DFT results

Cu2InBi (No. 25) by LDA => unit cell volume 75.48 Å³, number of atoms in the cell 4
ScCoNiB2 (No. 119) by r²SCAN => conventional cell volume 100.4 Å³, number of atoms in the cell 10
Mg2Al2S2Se3 (No. 164) by PBEsol+D3(BJ) => conventional cell volume 188.1 Å³, number of formula units Z 1
Cu2Te (No. 14) by LDA => unit-cell volume (12 atoms) 199.0 Å³
BaSrHfPbO6 (No. 216) by MACE-MPA-0 (machine-learned potential) => unit-cell volume (40 atoms) 608.9 Å³
NiCu2AuSn2 (No. 107) by PET-OMat-S (machine-learned potential) => unit cell volume (12 atoms) 202.8 Å³
W3Ga (Pm-3n) by r²SCAN => cell volume V 122.9 Å³, number of formula units Z 2, volume per atom 15.36 Å³
Ca6Zn2N (No. 225) by GGA-PBEsol => cell volume (36 atoms) 953.7 Å³, volume per atom 26.49 Å³